| Compound | Space group | Functional | Remark | Result |
|---|---|---|---|---|
| PbZr2TiO8 | I-42m, tetragonal | DFT-r2SCAN | - | unit cell volume 276.0 Å³; number of atoms in the cell 24 |
| beta-titanium | - | PET-OMAD-S (machine-learned potential) | - | volume of the unit cell 33.01 Å³; number of atoms in the cell 2; volume per atom 16.51 Å³ |
| Mo3Ru3Ga2 | R3m, rhombohedral | DFT-r2SCAN | - | unit cell volume (hexagonal axes, Z = 3) 346.1 Å³ |
| MoSi | Pm-3m, cubic | DFT-r2SCAN | - | unit-cell volume (2 atoms) 27.79 Å³; volume per atom 13.90 Å³ |
| AgCuHgSiSe4 | I-4 | r2SCAN+rVV10 | - | cell volume V (16 atoms) 380.5 Å³; volume per atom 23.78 Å³ |
| CrMoCN | P-3m1, trigonal | DFT-PBEsol | - | unit-cell volume 71.83 Å³; number of formula units Z 2; volume per atom 8.979 Å³ |
| HfTi2 | C2/m | DFT-PBE | - | volume of the conventional unit cell 229.8 Å³; number of atoms in the cell 12 |
| LaRh2Si2N | I4/mmm, tetragonal | DFT-r2SCAN | - | conventional cell volume (Z = 2) 190.2 Å³; volume per atom 15.85 Å³ |
| Pd3BeH | P4/mmm | DFT-r2SCAN | - | unit cell volume 54.65 Å³; number of formula units Z 1; volume per atom 10.93 Å³ |
| cubic potassium hexachlororhenate | - | DFT-PBE | not the ground state | volume of the conventional unit cell (36 atoms) 1004 Å³ |
| CdZn5SSe5 | P3m1, trigonal | DFT-PBEsol | - | unit cell volume (Z = 1) 273.6 Å³; volume per atom 22.80 Å³ |
| Li2USnTe4 | P2/m | r2SCAN+rVV10 | - | unit cell volume 233.9 Å³; number of formula units Z 1 |
| wolframite indium niobate | - | PET-OMat-S+D3(BJ) (machine-learned potential) | - | conventional cell volume 149.0 Å³; number of formula units Z 2 |
| Ca2H2O2ClBr | P3m1, trigonal | r2SCAN+SOC | - | cell volume V 132.7 Å³; number of formula units Z 1 |
| Hg2Br3I | Pmm2 | rVV10 | - | unit cell volume 210.9 Å³; number of formula units Z 1 |
| SnPt2STe2Se3 | Cm, monoclinic | rVV10 | doubtful: it relaxed to a cell whose proportions differ from the given one's by over 8% | volume of the conventional unit cell (Z = 2) 448.4 Å³; volume per atom 24.91 Å³ |
| zinc telluride | - | PBE+D3(BJ) | - | cell volume V (8 atoms) 224.1 Å³ |
| ZrTiN2 | R-3m, rhombohedral | DFT (LDA) | - | conventional cell volume (hexagonal axes, 12 atoms) 124.1 Å³ |
| Sr2RuPdZn | Imm2, orthorhombic | SOGGA11 | - | cell volume V (10 atoms) 251.6 Å³; volume per atom 25.16 Å³ |
| Ba2NiCu | R3m, rhombohedral | MACE-MPA-0 (machine-learned potential) | - | cell volume (hexagonal axes) 435.0 Å³; number of atoms in the cell 12 |
| Mo5Al | Cmmm, orthorhombic | EAM (force field) | - | unit-cell volume 191.0 Å³; number of atoms in the cell 12 |
| strontium metatantalate | P4/mmm, tetragonal | PET-OMat-S (machine-learned potential) | - | volume of the conventional unit cell (Z = 1) 126.4 Å³ |
| RaAc2Te3S3 | Pmmn, orthorhombic | r2SCAN+rVV10 | - | cell volume (Z = 2) 547.4 Å³ |
| Co2LiGe | Fm-3m, cubic | optPBE-vdW | - | unit cell volume 177.1 Å³; number of formula units Z 4; volume per atom 11.07 Å³ |
| TbTiTaN4 | P2_1/c, monoclinic | DFT-r2SCAN | - | conventional cell volume (Z = 4) 322.8 Å³ |
| hexagonal sodium antimonide | P6_3/mmc, hexagonal | PBE+D3(BJ) | - | conventional cell volume 228.7 Å³; number of atoms in the cell 8 |
| NaSr2TeO6 | P2_1/c, monoclinic | DFT-r2SCAN | - | cell volume V (Z = 2) 279.4 Å³ |
| hafnium monosulfide | I4_1md, tetragonal | vdW-DF3-opt1 | - | unit cell volume 135.4 Å³; number of formula units Z 4 |
| HfZrSe6 | Pm, monoclinic | PBE+D3(BJ) | - | volume of the unit cell (8 atoms) 183.2 Å³ |
| W3MoSe8 | Pmm2 | PBE+D3(BJ) | - | volume of the unit cell 238.1 Å³; number of formula units Z 1 |
| Pb2SbBr | R-3m | PET-OMAD-S (machine-learned potential) | - | unit cell volume (hexagonal axes, 12 atoms) 388.7 Å³; volume per atom 32.39 Å³ |
| Sn5Te7 | P-3m1, trigonal | rev-vdW-DF2 | - | cell volume (Z = 1) 383.2 Å³ |